Simulation summary

double perovskite OsSm2LiO6 | r²SCAN | total mag. moment w/o 4f contribution 0.00 μB per formula unit